Simulation summary

According to r2SCAN+SOC, Lu1 Zr3 [P-6m2, no. 187] has a unit cell volume of 98.14 Å³ and a number of atoms in the cell of 4.